* MnAl (space group Pm-3m): LDA (VWN) (remark: another spin order may be lower) total magnetic moment 1.92 μB per formula unit
* Co-Cu compound CoCu8 (space group I4/mmm): PBEsol (remark: other calculations of this phase find no net moment) total magnetic moment 1.07 μB per formula unit
* strontium gadolinium thallium phosphide (SrGd2Tl2P4) (space group Pnnm): PBE+U (remark: another spin order may be lower) total magnetic moment 13.93 μB per formula unit
* Nd-Zr-Ta compound NdZr3Ta2 (space group C2/m): r2SCAN (remark: 4f moments left out) total magnetic moment 0.00 μB per formula unit
* lithium scandium selenide (Li3Sc5Se8) (space group R-3m): r2SCAN+rVV10 total magnetic moment 0.00 μB per formula unit
* In2SbSe2 (space group P-3m1): r2SCAN+rVV10 total magnetic moment 0.00 μB per formula unit
* FORh (space group Pnma): r2SCAN total magnetic moment 0.00 μB per formula unit
* Ti-V-Pd compound Ti2VPd8 (space group C2/m): r2SCAN total magnetic moment 0.00 μB per formula unit
* Sc-In compound Sc2In (space group P63/mmc): r2SCAN (remark: the magnetic order is undecided) total magnetic moment 0.94 μB per formula unit
* silver mercury tin selenide (Ag2HgSnSe4) (space group Pmn21): r2SCAN+rVV10 total magnetic moment 0.00 μB per formula unit
* Ag2MgS4Si (space group I-4): r2SCAN total magnetic moment 0.00 μB per formula unit
* hafnium palladium arsenide (Hf3Pd4As4) (space group Pm): r2SCAN total magnetic moment 0.00 μB per formula unit
* Br2I2LiMnNa (space group C2): TASK (remark: another spin order may be lower) total magnetic moment 5.00 μB per formula unit
* Ga3O7Sb (space group R-3c): r2SCAN total magnetic moment 0.00 μB per formula unit
* cesium iridium oxide (Cs4IrO4) (space group C2/m): r2SCAN+rVV10 (remark: the magnetic order is undecided) total magnetic moment 0.00 μB per formula unit
* La5Bi4Te (space group Immm): r2SCAN total magnetic moment 0.00 μB per formula unit
* cesium chromium oxide (CsCrO2) (space group Fd-3m): r2SCAN (remark: another spin order may be lower) total magnetic moment 3.0 μB per formula unit
* lanthanum iron silicide (La2Fe13Si4) (space group R3m): PBE total magnetic moment 23.98 μB per formula unit
* AlFeNi2C (space group P4/mmm): r2SCAN (remark: another spin order may be lower) total magnetic moment 1.58 μB per formula unit
* Mn2NbSn (space group F-43m): r2SCAN total magnetic moment 5.55 μB per formula unit
* magnesium indium selenide (Mg2In2Se5) (space group P-3m1): r2SCAN+rVV10 total magnetic moment 0.00 μB per formula unit
* barium calcium iron nitride (BaCaFeN2) (space group C2/m): BEEF-vdW (remark: other calculations of this phase find no net moment) total magnetic moment 1.98 μB per formula unit
* SrAg2InF8 (space group P-1): r2SCAN total magnetic moment 1.00 μB per formula unit
* RhPb2 (space group Fddd): r2SCAN total magnetic moment 0.00 μB per formula unit
* BeCoO6Se2 (space group P21): r2SCAN+U total magnetic moment 0.00 μB per formula unit
* Ta2MoSn (space group P4/nmm): r2SCAN total magnetic moment 0.00 μB per formula unit
* HfCoPd2 (space group P4/mmm): r2SCAN total magnetic moment 0.00 μB per formula unit
* iron cobalt phosphide (FeCoP) (space group P4/nmm): PBE total magnetic moment 1.91 μB per formula unit
* BaFeTeO6 (space group P312): LDA total magnetic moment 2.00 μB per formula unit
* BiF7Lu2O (space group P1): HSE06 total magnetic moment 0.00 μB per formula unit
* Ir-Ga compound Ir5Ga (space group P63/mcm): r2SCAN total magnetic moment 0.00 μB per formula unit
* titanium oxide (Ti3O2) (space group I4/mmm): r2SCAN+U total magnetic moment 0.00 μB per formula unit